First-principles data

According to DFT (r2SCAN), ilmenite-type CaSnO3(01-12) (O termination above O and Ca) has a computed forbidden gap width at the crystal surface of 3.19 eV.
At the DFT-PBEsol level, O6 Sc1 Y3 (space group R-3, rhombohedral) shows a ΔH_f of -3.70 eV atom⁻¹.